{"compound": "MoWFe2Ga4Ge4", "space_group": "I-42m", "method": "LDA", "unit cell volume (24 atoms) [Å³]": 365.2}
{"compound": "Mo1 P2 Si2 Ta1", "space_group": "No. 99", "method": "PET-OMAD-S (machine-learned potential)", "unit cell volume (Z = 1) [Å³]": 86.04}
{"compound": "Pt6Al7InSi", "space_group": "P1", "method": "HSE06", "volume of the conventional unit cell (Z = 1) [Å³]": 243.4, "volume per atom [Å³]": 16.23}
{"compound": "Ga2 S5 Zn2", "space_group": "No. 164", "method": "BEEF-vdW", "unit cell volume [Å³]": 185.0, "number of formula units Z": 1}